{"compound": "ZrNiCuAl", "space_group": "F-43m", "method": "rev-vdW-DF2", "frequency of the lowest Γ-point optical mode (negative values denote imaginary frequencies) [1/cm]": 122.6}
{"compound": "triclinic indium aluminum gallium nitride In2AlGa3N6", "space_group": "P1", "method": "GFN1-xTB (tight binding)", "frequency of the lowest Γ-point optical mode (negative values denote imaginary frequencies) [1/cm]": 76.29}
{"compound": "ZrCuSiAs-type LaZnAsO", "method": "r2SCAN", "frequency of the lowest Γ-point optical mode (negative values denote imaginary frequencies) [1/cm]": 59.85}
{"compound": "rhombohedral Cd7S6Se", "space_group": "R3m", "method": "PET-OMAD-S+D3(BJ) (machine-learned potential)", "frequency of the lowest Γ-point optical mode (negative values denote imaginary frequencies) [1/cm]": 19.30, "Tr(κ_L)/3 at 300 K [W m-1 K-1]": 5.966, "lattice thermal conductivity κ_⊥ (normal to c) at 300 K [W m-1 K-1]": 6.154, "c-axis component of the lattice thermal conductivity tensor at 300 K [W m-1 K-1]": 5.589, "average lattice thermal conductivity of the isotopically pure crystal at 300 K [W m-1 K-1]": 6.162}
{"compound": "Mg2Si", "space_group": "Fm-3m", "system": "-1% biaxial strain in the (111) plane", "method": "r2SCAN", "frequency of the lowest Γ-point optical mode (negative values denote imaginary frequencies) [1/cm]": 269.5}
{"compound": "Na2TaSBr5", "space_group": "I4mm", "method": "PET-OMat-S+D3(BJ) (machine-learned potential)", "frequency of the lowest Γ-point optical mode (negative values denote imaginary frequencies) [1/cm]": -61.36}
{"compound": "chalcopyrite ZnSnN2", "space_group": "I-42d", "system": "-0.5% biaxial strain in the (001) plane", "method": "PET-MAD-S 1.6 (machine-learned potential)", "frequency of the lowest Γ-point optical mode (negative values denote imaginary frequencies) [1/cm]": 144.7}
{"compound": "monoclinic rubidium sodium magnesium oxide RbNaMgO2", "space_group": "C2/c", "method": "r²SCAN+D3(BJ)", "frequency of the lowest Γ-point optical mode (negative values denote imaginary frequencies) [1/cm]": 64.38, "relative permittivity ε_r (electronic contribution, averaged over directions)": 2.839, "mean long-wavelength refractive index": 1.685}
{"compound": "tetragonal rubidium niobium oxide RbNbO3", "space_group": "P4mm", "system": "in the unit cell of KNbO3", "method": "PBEsol", "frequency of the lowest Γ-point optical mode (negative values denote imaginary frequencies) [1/cm]": -106.5, "relative permittivity ε_r (electronic contribution, averaged over directions)": 5.976, "mean long-wavelength refractive index": 2.445, "optical anisotropy Δn (n_e − n_o)": -0.222}
{"compound": "trigonal calcium magnesium phosphide CaMg5P4", "space_group": "P-3m1", "method": "PBEsol", "frequency of the lowest Γ-point optical mode (negative values denote imaginary frequencies) [1/cm]": 90.31}
{"compound": "tetragonal calcium aluminum oxide Ca3Al2O6", "space_group": "I4/mmm", "method": "r2SCAN", "frequency of the lowest Γ-point optical mode (negative values denote imaginary frequencies) [1/cm]": 129.8, "relative permittivity ε_r (electronic contribution, averaged over directions)": 3.379, "mean long-wavelength refractive index": 1.838, "optical anisotropy Δn (n_e − n_o)": 0.028, "expt.": "Ca3Al2O6 (phase not stated): refractive index = 1.71 (at 589 nm, cubic)"}
{"compound": "tetragonal intermetallic Ta3In", "space_group": "P4/mmm", "system": "under biaxial strain of -2.4% in the (100) plane", "method": "HISS+SOC", "frequency of the lowest Γ-point optical mode (negative values denote imaginary frequencies) [1/cm]": 113.3}